## Lu2Au2In (P4/mbm, tetragonal)
r²SCAN results
E_above_hull: 0.0 meV atom⁻¹
E_coh per atom: 4.45 eV atom⁻¹
DOS at the Fermi level: 0.47 per eV per atom
bare linear specific-heat coefficient γb: 5.55 mJ/(mol K²)
mass density: 12.9 g cm⁻³
spin-orbit-corrected formation energy per atom: -0.893 eV atom⁻¹